Simulation summary

Within r²SCAN, Nb$_{4}$InGaC$_{2}$ (P$\bar{6}$m2) is found to have an energy above the hull (EAH) of 1 meV/atom, a cohesive energy of 6.34 eV/atom, a DOS at E$_{F}$ of 0.44 per eV per atom, a bare electronic specific heat coefficient γ of 8.32 mJ/(mol K²) and a ρ of 7.95 g/cc.

Within r²SCAN, FeRh$_{9}$Zn$_{2}$ (P4/mmm) is found to have an energy above the hull (EAH) of 80 meV/atom, a cohesive energy of 4.84 eV/atom, a DOS at E$_{F}$ of 1.00 per eV per atom, a bare electronic specific heat coefficient γ of 28.2 mJ/(mol K²) and a ρ of 11.33 g/cc.

Within r2SCAN+rVV10, Ba$_{2}$IrIn (Cm) is found to have an energy above the hull (EAH) of 127 meV/atom, a cohesive energy of 3.99 eV/atom, a DOS at E$_{F}$ of 0.85 per eV per atom, a bare electronic specific heat coefficient γ of 8.04 mJ/(mol K²), a ρ of 6.12 g/cc and a ΔH$_{f}$ (incl. SOC) of -0.299 eV/atom.

Within r²SCAN, La$_{2}$RhPt$_{4}$Sn$_{3}$ (P$\bar{4}$m2) is found to have an energy above the hull (EAH) of 112 meV/atom, a cohesive energy of 5.42 eV/atom, a DOS at E$_{F}$ of 0.55 per eV per atom, a bare electronic specific heat coefficient γ of 12.9 mJ/(mol K²), a ρ of 11.71 g/cc and a ΔH$_{f}$ (incl. SOC) of -0.818 eV/atom.

La$_{6}$IrP$_{2}$Se$_{3}$ (C2/m) was studied in r2SCAN+rVV10, where its energy above the hull (EAH) equals 26 meV/atom, its cohesive energy equals 5.92 eV/atom, its DOS at E$_{F}$ equals 0.46 per eV per atom, its bare electronic specific heat coefficient γ equals 13.0 mJ/(mol K²), its ρ equals 6.59 g/cc and its ΔH$_{f}$ (incl. SOC) equals -1.895 eV/atom.

Within r²SCAN, Hf$_{6}$AuAs$_{2}$ (P$\bar{6}$2m) is found to have an energy above the hull (EAH) of 80 meV/atom, a cohesive energy of 5.94 eV/atom, a DOS at E$_{F}$ of 0.50 per eV per atom, a bare electronic specific heat coefficient γ of 10.53 mJ/(mol K²), a ρ of 13.28 g/cc and a ΔH$_{f}$ (incl. SOC) of -0.696 eV/atom.

Sc$_{7}$Bi (Fm$\bar{3}$m) was studied in r²SCAN, where its energy above the hull (EAH) equals 107 meV/atom, its cohesive energy equals 3.95 eV/atom, its DOS at E$_{F}$ equals 1.02 per eV per atom, its bare electronic specific heat coefficient γ equals 19.12 mJ/(mol K²), its ρ equals 4.42 g/cc and its ΔH$_{f}$ (incl. SOC) equals -0.125 eV/atom.

MgRuCuGa (F$\bar{4}$3m) was studied in r²SCAN, where its energy above the hull (EAH) equals 102 meV/atom, its cohesive energy equals 3.84 eV/atom, its DOS at E$_{F}$ equals 0.41 per eV per atom, its bare electronic specific heat coefficient γ equals 3.84 mJ/(mol K²) and its ρ equals 7.80 g/cc.

Within r²SCAN, Sc$_{2}$Co$_{2}$Al (Immm) is found to have an energy above the hull (EAH) of 37 meV/atom, a cohesive energy of 4.59 eV/atom, a DOS at E$_{F}$ of 0.57 per eV per atom, a bare electronic specific heat coefficient γ of 6.80 mJ/(mol K²) and a ρ of 4.91 g/cc.

Within r2SCAN+rVV10, Cs$_{3}$Sc$_{2}$ThTe$_{6}$ (C2/m) is found to have an energy above the hull (EAH) of 9 meV/atom, a cohesive energy of 4.13 eV/atom, a DOS at E$_{F}$ of 0.47 per eV per atom, a bare electronic specific heat coefficient γ of 13.2 mJ/(mol K²), a ρ of 5.55 g/cc and a ΔH$_{f}$ (incl. SOC) of -1.448 eV/atom.

Within r²SCAN, MgMnRh4Al2 (P4/mmm) is found to have an energy above the hull (EAH) of 0.0 meV/atom, a cohesive energy of 5.11 eV/atom, a DOS at E$_{F}$ of 0.40 per eV per atom, a bare electronic specific heat coefficient γ of 7.60 mJ/(mol K²) and a ρ of 8.28 g/cc.

Within r²SCAN, Pd$_{4}$Pt$_{2}$Ag (R$\bar{3}$m) is found to have an energy above the hull (EAH) of 22 meV/atom, a cohesive energy of 4.41 eV/atom, a DOS at E$_{F}$ of 1.32 per eV per atom, a bare electronic specific heat coefficient γ of 21.70 mJ/(mol K²), a ρ of 14.33 g/cc and a ΔH$_{f}$ (incl. SOC) of -0.033 eV/atom.

Co5Ni3 (Cmmm) was studied in r²SCAN, where its energy above the hull (EAH) equals 20 meV/atom, its cohesive energy equals 4.70 eV/atom, its DOS at E$_{F}$ equals 0.85 per eV per atom, its bare electronic specific heat coefficient γ equals 16.08 mJ/(mol K²) and its ρ equals 9.18 g/cc.

Within r²SCAN, Rh3InSnS2 (R-3m) is found to have an energy above the hull (EAH) of 16 meV/atom, a cohesive energy of 4.60 eV/atom, a DOS at E$_{F}$ of 0.18 per eV per atom, a bare electronic specific heat coefficient γ of 2.94 mJ/(mol K²), a ρ of 8.09 g/cc and a ΔH$_{f}$ (incl. SOC) of -0.608 eV/atom.

Sc$_{2}$Mn$_{4}$Zn$_{3}$C$_{3}$ (C2/c) was studied in r²SCAN, where its energy above the hull (EAH) equals 0.0 meV/atom, its cohesive energy equals 4.35 eV/atom, its DOS at E$_{F}$ equals 0.60 per eV per atom, its bare electronic specific heat coefficient γ equals 16.9 mJ/(mol K²) and its ρ equals 6.11 g/cc.

CrFe2C (Pnma) was studied in r²SCAN, where its energy above the hull (EAH) equals 193 meV/atom, its cohesive energy equals 4.92 eV/atom, its DOS at E$_{F}$ equals 0.51 per eV per atom, its bare electronic specific heat coefficient γ equals 4.84 mJ/(mol K²) and its ρ equals 7.41 g/cc.

BaLa3Se4 (P63/mmc) was studied in r2SCAN+rVV10, where its energy above the hull (EAH) equals 25 meV/atom, its cohesive energy equals 5.49 eV/atom, its DOS at E$_{F}$ equals 0.54 per eV per atom, its bare electronic specific heat coefficient γ equals 10.16 mJ/(mol K²) and its ρ equals 6.08 g/cc.

Within r²SCAN, Rh$_{2}$FeGe (P4/mmm) is found to have an energy above the hull (EAH) of 75 meV/atom, a cohesive energy of 5.19 eV/atom, a DOS at E$_{F}$ of 0.61 per eV per atom, a bare electronic specific heat coefficient γ of 5.80 mJ/(mol K²) and a ρ of 10.24 g/cc.

Within r2SCAN+rVV10, YInBi$_{2}$ (P4/mmm) is found to have an energy above the hull (EAH) of 101 meV/atom, a cohesive energy of 3.51 eV/atom, a DOS at E$_{F}$ of 0.46 per eV per atom, a bare electronic specific heat coefficient γ of 4.36 mJ/(mol K²), a ρ of 8.99 g/cc and a ΔH$_{f}$ (incl. SOC) of -0.476 eV/atom.

Within r²SCAN, Ti$_{2}$CoGa (P4/mmm) is found to have an energy above the hull (EAH) of 49 meV/atom, a cohesive energy of 4.67 eV/atom, a DOS at E$_{F}$ of 0.34 per eV per atom, a bare electronic specific heat coefficient γ of 3.20 mJ/(mol K²) and a ρ of 6.40 g/cc.

CePtSi$_{2}$ (Cmcm) was studied in r²SCAN, where its energy above the hull (EAH) equals 0.0 meV/atom, its cohesive energy equals 5.82 eV/atom, its DOS at E$_{F}$ equals 0.68 per eV per atom, its bare electronic specific heat coefficient γ equals 6.36 mJ/(mol K²), its ρ equals 8.54 g/cc and its ΔH$_{f}$ (incl. SOC) equals -1.066 eV/atom. Experimentally, it has a Sommerfeld coefficient of 600 mJ/(mol K²).

Sc$_{4}$ZrIn (Pmmm) was studied in r²SCAN, where its energy above the hull (EAH) equals 90 meV/atom, its cohesive energy equals 4.20 eV/atom, its DOS at E$_{F}$ equals 0.99 per eV per atom, its bare electronic specific heat coefficient γ equals 14.04 mJ/(mol K²) and its ρ equals 4.52 g/cc.

Within r²SCAN, PtAu$_{4}$ (Cmmm) is found to have an energy above the hull (EAH) of 66 meV/atom, a cohesive energy of 3.81 eV/atom, a DOS at E$_{F}$ of 0.34 per eV per atom, a bare electronic specific heat coefficient γ of 4.05 mJ/(mol K²), a ρ of 18.62 g/cc and a ΔH$_{f}$ (incl. SOC) of 0.063 eV/atom.

Within r²SCAN, Sc4MgRuGa2 (R-3m) is found to have an energy above the hull (EAH) of 38 meV/atom, a cohesive energy of 4.26 eV/atom, a DOS at E$_{F}$ of 0.45 per eV per atom, a bare electronic specific heat coefficient γ of 8.56 mJ/(mol K²) and a ρ of 4.91 g/cc.